Computed values

formula & functional & remark & computed E_Tauc [eV] & n (λ = 633 nm) \\
\hline
glassy Hf–Zr–Ti–Al–O (18.6 at.% Hf, 6.8 at.% Zr, 5.1 at.% Ti, 3.4 at.% Al and 66.1 at.% O) & r²SCAN with HSE06's shift & a learned potential made the glass & 4.545 & 2.118 \\